First-principles data

r2SCAN run on CaLu2O4 (Cmcm, No. 63), temperature: 300 K finished: a-axis κ_ph within one 100 nm crystallite = 8.2 W m-1 K-1, b-axis κ_ph within one 100 nm crystallite = 3.5 W m-1 K-1, intragrain lattice thermal conductivity along c for a grain size of 100 nm = 3.6 W m-1 K-1
r2SCAN run on Y5Se4S (I4/mmm, No. 139) finished: first-neighbor distance r(Y–S) = 2.69 Å, first-neighbor distance r(Y–Se) = 2.86 Å
r2SCAN run on La2PdPtSi4 (Amm2) finished: real part of the dielectric function at 633 nm = -0.33, imaginary permittivity ε″ at 633 nm = 16
r2SCAN run on LuAl (Pbcm, No. 57) finished: K_0 = 74 GPa
r2SCAN+U run on Na2Cu(SO4)2·6H2O (P21/c, No. 14) finished: magnetization M = 0.0 μB per atom
r2SCAN run on PdGa2 (Cmce, No. 64) finished: spectral extent of optical hyperbolicity = 0.00 eV, interband ε_2 averaged over 800–2500 nm = 40
r2SCAN run on Al2VS4 (C2/m, No. 12) finished: m*_h,b = 1.1 m0, m_h* along a = 1.4 m0, out-of-plane hole effective mass (⊥ ab) = 18 m0
r2SCAN run on Tb3OsO7 (Cmcm, No. 63) finished: mean atomic spin moment of osmium including its induced spin density = 2.77 μB